At the r2SCAN level, B1 N3 Zn3 (space group #174) shows a unit cell volume (Z = 3) of 270.5 Å³. According to WC, Ir1 La1 Zn1 (space group #187) has a unit cell volume (Z = 1) of 63.98 Å³. According to MACE-MPA-0 (machine-learned potential), Al1 Cu3 Ti1 (space group #160) has a unit cell volume (hexagonal axes, Z = 3) of 204.1 Å³. At the PET-OMat-S (machine-learned potential) level, Al5 As3 N2 (space group #160) shows a unit cell volume (hexagonal axes, 30 atoms) of 533.0 Å³ and a volume per atom of 17.77 Å³.